Computed values

Measurements on KNO3 (Pnma) find a static permittivity of 5 (293 K). According to r2SCAN, α-potassium nitrate (Pnma) has a total (electronic + ionic) dielectric constant of 4.